Q: What does r2SCAN give for Ho2O2(CN2) (P-3m1, #164)?
A: The vibrational entropy at 50 K is 9.8 J/(mol K), the vibrational entropy at 100 K is 36.4 J/(mol K), the vibrational entropy at 200 K is 91.7 J/(mol K), the vibrational entropy at 298 K is 137.2 J/(mol K), the vibrational entropy at 600 K is 235.9 J/(mol K) and the vibrational entropy at 1000 K is 317.8 J/(mol K).

Q: What does r2SCAN give for Cu2ZnO4 (R3m, #160)?
A: The vibrational entropy at 50 K is 5.6 J/(mol K), the vibrational entropy at 100 K is 27.3 J/(mol K), the vibrational entropy at 200 K is 82.6 J/(mol K), the vibrational entropy at 298 K is 132.3 J/(mol K), the vibrational entropy at 600 K is 239.4 J/(mol K) and the vibrational entropy at 1000 K is 325.5 J/(mol K).

Q: What does r2SCAN give for Sr2GeO4 (Pna21)?
A: The vibrational entropy at 50 K is 14.0 J/(mol K), the vibrational entropy at 100 K is 50.4 J/(mol K), the vibrational entropy at 200 K is 117.6 J/(mol K), the vibrational entropy at 298 K is 169.4 J/(mol K), the vibrational entropy at 600 K is 276.5 J/(mol K) and the vibrational entropy at 1000 K is 361.9 J/(mol K).

Q: What does r2SCAN+rVV10 give for HgO2 (C2/m, #12)?
A: The vibrational entropy at 50 K is 16.2 J/(mol K), the vibrational entropy at 100 K is 37.5 J/(mol K), the vibrational entropy at 200 K is 69.0 J/(mol K), the vibrational entropy at 298 K is 91.5 J/(mol K), the vibrational entropy at 600 K is 137.4 J/(mol K) and the vibrational entropy at 1000 K is 174.0 J/(mol K).

Q: What does r2SCAN give for Al4SnS7 (Pmn21, #31)?
A: The vibrational entropy at 50 K is 34 J/(mol K), the vibrational entropy at 100 K is 100 J/(mol K), the vibrational entropy at 200 K is 222 J/(mol K), the vibrational entropy at 298 K is 317 J/(mol K), the vibrational entropy at 600 K is 508 J/(mol K) and the vibrational entropy at 1000 K is 656 J/(mol K).

Q: What does r2SCAN give for rock-salt HoN?
A: The vibrational entropy at 50 K is 3.6 J/(mol K), the vibrational entropy at 100 K is 13.8 J/(mol K), the vibrational entropy at 200 K is 33.4 J/(mol K), the vibrational entropy at 298 K is 49.0 J/(mol K), the vibrational entropy at 600 K is 80.6 J/(mol K) and the vibrational entropy at 1000 K is 105.4 J/(mol K).

Task: estimate the r2SCAN result for GdBO3 (C2/c, #15).
Answer: vibrational entropy at 50 K 4.5 J/(mol K), vibrational entropy at 100 K 18.0 J/(mol K), vibrational entropy at 200 K 48.5 J/(mol K), vibrational entropy at 298 K 76.5 J/(mol K), vibrational entropy at 600 K 142.5 J/(mol K) and vibrational entropy at 1000 K 200.5 J/(mol K)

Task: estimate the r2SCAN result for Ca2BiHfO6 (R3, #146).
Answer: vibrational entropy at 50 K 15 J/(mol K), vibrational entropy at 100 K 56 J/(mol K), vibrational entropy at 200 K 149 J/(mol K), vibrational entropy at 298 K 226 J/(mol K), vibrational entropy at 600 K 383 J/(mol K) and vibrational entropy at 1000 K 507 J/(mol K)

Q: What does r2SCAN give for BaCaSi (Pnma, #62)?
A: The vibrational entropy at 50 K is 18.0 J/(mol K), the vibrational entropy at 100 K is 46.8 J/(mol K), the vibrational entropy at 200 K is 89.7 J/(mol K), the vibrational entropy at 298 K is 117.9 J/(mol K), the vibrational entropy at 600 K is 168.9 J/(mol K) and the vibrational entropy at 1000 K is 207.0 J/(mol K).

Task: estimate the r2SCAN result for LaZrO2N (Pnma, #62).
Answer: vibrational entropy at 50 K 9.5 J/(mol K), vibrational entropy at 100 K 32.0 J/(mol K), vibrational entropy at 200 K 78.0 J/(mol K), vibrational entropy at 298 K 115.5 J/(mol K), vibrational entropy at 600 K 193.0 J/(mol K) and vibrational entropy at 1000 K 254.5 J/(mol K)

Q: What does r2SCAN+rVV10 give for MnOSe (Pnma, #62)?
A: The vibrational entropy at 50 K is 5.4 J/(mol K), the vibrational entropy at 100 K is 18.9 J/(mol K), the vibrational entropy at 200 K is 48.0 J/(mol K), the vibrational entropy at 298 K is 71.1 J/(mol K), the vibrational entropy at 600 K is 118.8 J/(mol K) and the vibrational entropy at 1000 K is 155.7 J/(mol K).

Task: estimate the r2SCAN result for L12 Fe3Ga.
Answer: vibrational entropy at 50 K 5.2 J/(mol K), vibrational entropy at 100 K 27.6 J/(mol K), vibrational entropy at 200 K 75.2 J/(mol K), vibrational entropy at 298 K 110.0 J/(mol K), vibrational entropy at 600 K 176.8 J/(mol K) and vibrational entropy at 1000 K 226.8 J/(mol K)

Task: estimate the r2SCAN result for CuMnCr4S8 (F-43m, #216).
Answer: vibrational entropy at 50 K 20 J/(mol K), vibrational entropy at 100 K 87 J/(mol K), vibrational entropy at 200 K 237 J/(mol K), vibrational entropy at 298 K 353 J/(mol K), vibrational entropy at 600 K 582 J/(mol K) and vibrational entropy at 1000 K 757 J/(mol K)

Q: What does r2SCAN give for NaBa3RuO6 (R-3c, #167)?
A: The vibrational entropy at 50 K is 24 J/(mol K), the vibrational entropy at 100 K is 82 J/(mol K), the vibrational entropy at 200 K is 192 J/(mol K), the vibrational entropy at 298 K is 279 J/(mol K), the vibrational entropy at 600 K is 454 J/(mol K) and the vibrational entropy at 1000 K is 591 J/(mol K).

Task: estimate the r2SCAN result for double perovskite La2MgZrO6.
Answer: vibrational entropy at 50 K 15 J/(mol K), vibrational entropy at 100 K 56 J/(mol K), vibrational entropy at 200 K 143 J/(mol K), vibrational entropy at 298 K 217 J/(mol K), vibrational entropy at 600 K 372 J/(mol K) and vibrational entropy at 1000 K 495 J/(mol K)

Task: estimate the r2SCAN+U result for Ni2PdF8 (C2/m).
Answer: vibrational entropy at 50 K 15 J/(mol K), vibrational entropy at 100 K 60 J/(mol K), vibrational entropy at 200 K 160 J/(mol K), vibrational entropy at 298 K 242 J/(mol K), vibrational entropy at 600 K 414 J/(mol K) and vibrational entropy at 1000 K 549 J/(mol K)

Task: estimate the r2SCAN+U result for CaMnTeO6 (P312).
Answer: vibrational entropy at 50 K 7.2 J/(mol K), vibrational entropy at 100 K 31.5 J/(mol K), vibrational entropy at 200 K 90.9 J/(mol K), vibrational entropy at 298 K 147.6 J/(mol K), vibrational entropy at 600 K 277.2 J/(mol K) and vibrational entropy at 1000 K 385.2 J/(mol K)

Task: estimate the r2SCAN result for RbOH·H2O (Cmc21, #36).
Answer: vibrational entropy at 50 K 17.4 J/(mol K), vibrational entropy at 100 K 45.6 J/(mol K), vibrational entropy at 200 K 87.0 J/(mol K), vibrational entropy at 298 K 117.0 J/(mol K), vibrational entropy at 600 K 181.8 J/(mol K) and vibrational entropy at 1000 K 240.0 J/(mol K)

Task: estimate the r2SCAN result for K2Zn3O4 (C2/c, #15).
Answer: vibrational entropy at 50 K 19.8 J/(mol K), vibrational entropy at 100 K 70.2 J/(mol K), vibrational entropy at 200 K 163.8 J/(mol K), vibrational entropy at 298 K 234.9 J/(mol K), vibrational entropy at 600 K 378.9 J/(mol K) and vibrational entropy at 1000 K 489.6 J/(mol K)

Q: What does r2SCAN give for CoPS (Pbca, #61)?
A: The vibrational entropy at 50 K is 0.9 J/(mol K), the vibrational entropy at 100 K is 7.5 J/(mol K), the vibrational entropy at 200 K is 30.9 J/(mol K), the vibrational entropy at 298 K is 52.8 J/(mol K), the vibrational entropy at 600 K is 99.6 J/(mol K) and the vibrational entropy at 1000 K is 136.5 J/(mol K).

Q: What does r2SCAN give for Dy3GaS6 (Cmc21)?
A: The vibrational entropy at 50 K is 33 J/(mol K), the vibrational entropy at 100 K is 102 J/(mol K), the vibrational entropy at 200 K is 223 J/(mol K), the vibrational entropy at 298 K is 311 J/(mol K), the vibrational entropy at 600 K is 477 J/(mol K) and the vibrational entropy at 1000 K is 602 J/(mol K).

Q: What does r2SCAN give for KGe3TaO9 (P-6c2, #188)?
A: The vibrational entropy at 50 K is 34 J/(mol K), the vibrational entropy at 100 K is 95 J/(mol K), the vibrational entropy at 200 K is 210 J/(mol K), the vibrational entropy at 298 K is 302 J/(mol K), the vibrational entropy at 600 K is 505 J/(mol K) and the vibrational entropy at 1000 K is 672 J/(mol K).

Task: estimate the r2SCAN result for AgGaGeS4 (I-4, #82).
Answer: vibrational entropy at 50 K 31.5 J/(mol K), vibrational entropy at 100 K 79.8 J/(mol K), vibrational entropy at 200 K 161.0 J/(mol K), vibrational entropy at 298 K 220.5 J/(mol K), vibrational entropy at 600 K 335.3 J/(mol K) and vibrational entropy at 1000 K 422.8 J/(mol K)

Task: estimate the r2SCAN result for Zr5AlSb3 (P63/mcm, #193).
Answer: vibrational entropy at 50 K 25.2 J/(mol K), vibrational entropy at 100 K 96.3 J/(mol K), vibrational entropy at 200 K 216.9 J/(mol K), vibrational entropy at 298 K 298.8 J/(mol K), vibrational entropy at 600 K 450.0 J/(mol K) and vibrational entropy at 1000 K 563.4 J/(mol K)

Q: What does r2SCAN+rVV10 give for YSbSe3 (P21/m)?
A: The vibrational entropy at 50 K is 28.5 J/(mol K), the vibrational entropy at 100 K is 79.5 J/(mol K), the vibrational entropy at 200 K is 153.0 J/(mol K), the vibrational entropy at 298 K is 200.0 J/(mol K), the vibrational entropy at 600 K is 285.5 J/(mol K) and the vibrational entropy at 1000 K is 349.0 J/(mol K).

Task: estimate the r2SCAN+rVV10 result for SrHPO3·H2O (P21/c).
Answer: vibrational entropy at 50 K 13.5 J/(mol K), vibrational entropy at 100 K 44.1 J/(mol K), vibrational entropy at 200 K 99.9 J/(mol K), vibrational entropy at 298 K 144.9 J/(mol K), vibrational entropy at 600 K 247.5 J/(mol K) and vibrational entropy at 1000 K 339.3 J/(mol K)

Q: What does r2SCAN give for ABW-type LiZnPO4·H2O?
A: The vibrational entropy at 50 K is 14 J/(mol K), the vibrational entropy at 100 K is 46 J/(mol K), the vibrational entropy at 200 K is 108 J/(mol K), the vibrational entropy at 298 K is 163 J/(mol K), the vibrational entropy at 600 K is 288 J/(mol K) and the vibrational entropy at 1000 K is 396 J/(mol K).

When SbO2 (Pna21) is measured, the standard entropy is 127 J/(mol K) for Sb2O4 (orthorhombic).
Task: estimate the r2SCAN result for cervantite (SbO2).
Answer: vibrational entropy at 50 K 0.16 k_B per atom, vibrational entropy at 100 K 0.59 k_B per atom, vibrational entropy at 200 K 1.54 k_B per atom, vibrational entropy at 298 K 2.36 k_B per atom, vibrational entropy at 600 K 4.15 k_B per atom and vibrational entropy at 1000 K 5.60 k_B per atom

Task: estimate the r2SCAN+rVV10 result for ordered CaTe0.8S0.2 (Immm, #71).
Answer: vibrational entropy at 50 K 9.8 J/(mol K), vibrational entropy at 100 K 28.8 J/(mol K), vibrational entropy at 200 K 57.6 J/(mol K), vibrational entropy at 298 K 76.4 J/(mol K), vibrational entropy at 600 K 110.4 J/(mol K) and vibrational entropy at 1000 K 135.8 J/(mol K)

Task: estimate the r2SCAN result for BaMg2(AsO4)2 (R-3, #148).
Answer: vibrational entropy at 50 K 20 J/(mol K), vibrational entropy at 100 K 65 J/(mol K), vibrational entropy at 200 K 162 J/(mol K), vibrational entropy at 298 K 247 J/(mol K), vibrational entropy at 600 K 434 J/(mol K) and vibrational entropy at 1000 K 590 J/(mol K)

Q: What does r2SCAN+rVV10 give for Sr4GeTe5 (I4, #79)?
A: The vibrational entropy at 50 K is 89 J/(mol K), the vibrational entropy at 100 K is 213 J/(mol K), the vibrational entropy at 200 K is 371 J/(mol K), the vibrational entropy at 298 K is 467 J/(mol K), the vibrational entropy at 600 K is 640 J/(mol K) and the vibrational entropy at 1000 K is 767 J/(mol K).

Q: What does r2SCAN+U give for ScV(PO4)2 (C2/m)?
A: The vibrational entropy at 50 K is 6 J/(mol K), the vibrational entropy at 100 K is 32 J/(mol K), the vibrational entropy at 200 K is 103 J/(mol K), the vibrational entropy at 298 K is 170 J/(mol K), the vibrational entropy at 600 K is 330 J/(mol K) and the vibrational entropy at 1000 K is 469 J/(mol K).